Compound; Space group; Theory; Cell volume V (56 atoms) [Å³]
C₆H₄IN₃; P2₁/c, no. 14; r2SCAN+rVV10; 655.8